Calculated properties

## Zr2GaN (#160)
r²SCAN results
average volume per atom: 16.1 Å^3/atom